Calculated properties

At the DFT-PBEsol level, rhombohedral FeAl (R-3m) (remark: not the ground state) shows a net moment of 1.96 μB/formula unit. According to r2SCAN+rVV10, rhombohedral Mn2SSe2 (R-3m) has a net moment of 7.99 μB/formula unit. According to r2SCAN+rVV10, La5Sb4P (R-3m) has a net moment of 0.00 μB/formula unit. According to optB88-vdW, trigonal Re2VS4Te2 (P3m1) (remark: another spin order may be lower) has a net moment of 0.86 μB/formula unit. According to DFT-r2SCAN, MnPbAs (P4/nmm) has a net moment of 0.00 μB/formula unit. At the DFT-r2SCAN level, Ba3FeTiN4 (C2/m) shows a net moment of 0.00 μB/formula unit. According to r2SCAN+rVV10, monoclinic GeS4 (P21) has a net moment of 0.00 μB/formula unit. At the HSE03 level, GdFeO3-type SrRuO3 shows a net moment of 2.0 μB/formula unit. According to DFT-r2SCAN, tetragonal Yb2AlGe2 (P4/mbm) has a net moment of 0.00 μB/formula unit. At the DFT-r2SCAN level, AuZnGa (F-43m) shows a net moment of 0.00 μB/formula unit. At the DFT-r2SCAN level, Mo7Re4RuAl2 (P4/mmm) shows a net moment of 0.00 μB/formula unit. According to DFT-PBE, tetragonal Nb4NiSi (P4/mcc) has a net moment of 0.00 μB/formula unit. At the DFT-r2SCAN level, orthorhombic In3AsS2 (Immm) shows a net moment of 0.00 μB/formula unit. At the DFT-PBEsol level, L21 ScPd2In shows a net moment of 0.00 μB/formula unit. According to DFT-r2SCAN, orthorhombic Mo2CoPt (Pmmm) has a net moment of 0.00 μB/formula unit. At the DFT-r2SCAN level, orthorhombic KHCl2 (Pnnm) shows a net moment of 0.00 μB/formula unit.